Ti5Rh6Zn (Immm); DFT-r2SCAN; elastic constant C11: 273 GPa; elastic constant C12: 176 GPa; elastic constant C13: 157 GPa; elastic constant C22: 251 GPa; elastic constant C23: 171 GPa; elastic constant C33: 278 GPa